First-principles data

Calculations on PrTiN2 in Pmmn, orthorhombic with r²SCAN yield an energy of formation of -1.7 eV per atom.